First-principles data

crystal & space group & case & method & remark & result \\
\hline
CsCr2TiO8 & C2/m, #12 & - & r²SCAN+U & - & magnetisation 0.056 T; spin polarisation at Fermi level 100 % \\
KLaVS4 & P-1 & - & r²SCAN+rVV10 & - & effective density of valence states at 300 K 1.8e+20 per cm³; distance to the next valence band of its spin 0.01 eV; distance to the valence top of the other spin 1.55 eV \\
Rb2CaEuSb2 & P-4m2 & - & r²SCAN+rVV10 & - & sizes of spin moments (with spin-orbit coupling, Eu) 6.89 μB \\
LaGa2Al3 & C2/m, #12 & - & DFT-r2SCAN & - & elastic constant (C46) 21.4 GPa \\
Pt3AgO & Pm & - & DFT-r2SCAN & - & density 16.02 g/cm³; energy above competing phases 45 meV/atom; cohesive energy 4.74 eV/atom; states at Fermi level 0.71 per eV per atom \\
CsTlTiCl5Br & Imm2 & - & r²SCAN+SOC & - & volume 29.6 Å³/atom \\
V2Ta3 & R-3m, #166 & - & MACE-MPA-0 (machine-learned potential) & - & lowest optical phonon at the zone centre (negative if imaginary) 97.84 cm⁻¹ \\
Na2LiIrBr6 & R3, #146 & - & DFT-r2SCAN & - & r2SCAN gap without the coupling 2.33 eV \\
AuGaTeS & Cc, #9 & (021) slab & r²SCAN+rVV10 & may be polar & surface energy 0.55 J/m2 \\
BaLuP2O8 & P-3m1 & - & MACE-MPA-0 (machine-learned potential) & without LO-TO splitting & top optical phonon 969 cm-1 \\
SrAu4ZnAl2 & R-3m, #166 & - & DFT-r2SCAN & - & energy of formation -0.48 eV/atom \\
perovskite SrSnO3 & Pnma, #62 & at 300 K & DFT-r2SCAN & - & median free path (heat carriers) 27 nm; median speed (heat carriers) 3.2 km/s; median lifetime (heat carriers) 8.7 ps \\